Computed values

| Compound | Space group | Method | Result |
|---|---|---|---|
| rhombohedral GeTe | - | HSE06 hybrid DFT | cell volume V (hexagonal axes, 6 atoms) 165.5 Å³ |
| Bi2CoO4 | P-421c | r²SCAN+U | unit cell volume (Z = 4) 437.9 Å³ |
| B₄GaN₅ | R3m, #160 | PET-OMat-S (machine-learned potential) | volume of the unit cell (hexagonal axes, Z = 3) 209.7 Å³ |
| Cr7Ge | Pm-3 | r2SCAN meta-GGA | cell volume 93.22 Å³; number of atoms in the cell 8 |
| BCPdY | P4/nmm, #129 | r²SCAN+D3(BJ) | unit cell volume (8 atoms) 107.3 Å³ |
| Ru-Cu-Al compound RuCu₉Al₂ | P-3m1, #164 | r2SCAN meta-GGA | cell volume V (Z = 1) 145.4 Å³; volume per atom 12.11 Å³ |
| AsIn₆N₂P₃ | P3m1, #156 | BEEF-vdW | unit cell volume (12 atoms) 283.9 Å³ |
| AlAsIn₂SSe₂ | Cm, #8 | r²SCAN+rVV10 | cell volume V 378.3 Å³; number of atoms in the cell 14; volume per atom 27.02 Å³ |
| W4GeSi7 | Pmm2 | BEEF-vdW | unit cell volume 166.0 Å³; number of formula units Z 1 |
| B2 HfRu | Pm-3m | DFT (PBEsol) | cell volume (Z = 1) 32.86 Å³; volume per atom 16.43 Å³ |
| LiFeRhSi3 | P-3m1 | r2SCAN meta-GGA | unit cell volume 139.8 Å³; number of atoms in the cell 12 |
| Pd7Pb | Fm-3m | HSE06 hybrid DFT | volume of the conventional unit cell (Z = 4) 506.4 Å³ |
| AgBrCl₃Ga | P1, #1 | DFT-LDA | unit cell volume (Z = 1) 155.3 Å³ |
| gallium silicide (GaSi) | F-43m, #216 | r2SCAN meta-GGA | volume of the conventional unit cell (8 atoms) 175.6 Å³ |
| BMnNa₃O₇Si | P2₁/m, #11 | r²SCAN+U | unit cell volume (26 atoms) 291.5 Å³ |
| L12 IrMn₃ | - | r2SCAN meta-GGA | cell volume V 55.60 Å³; number of formula units Z 1 |
| La-Cu-Sn compound LaCuSn | P6₃/mmc, #194 | r2SCAN meta-GGA | volume of the conventional unit cell (6 atoms) 151.1 Å³ |
| 3C-CSi | - | DFT-LDA | unit-cell volume 81.74 Å³; number of atoms in the cell 8 |
| SrCaCu4 | Imm2 | DFT (PBEsol) | unit cell volume 225.7 Å³; number of atoms in the cell 12; volume per atom 18.81 Å³ |
| C₁₂H₁₈N₄O₆ | P2₁/c, #14 | r²SCAN+rVV10 | cell volume (Z = 2) 719.2 Å³ |
| Mg₃O₈P₂ | Cmce, #64 | r2SCAN meta-GGA | cell volume 507.8 Å³; number of atoms in the cell 52 |
| Fe5Pt3Ni2 | P2/m | DFT-LDA | cell volume 120.8 Å³; number of atoms in the cell 10; volume per atom 12.08 Å³ |
| scandium aluminum nitride (Sc₂AlN) | P6₃/mmc, #194 | DFT-LDA | unit-cell volume (Z = 2) 123.2 Å³; volume per atom 15.40 Å³ |
| europium cobalt phosphide (EuCo₄P₃) | P4/mmm, #123 | r2SCAN meta-GGA | conventional cell volume (Z = 1) 109.6 Å³ |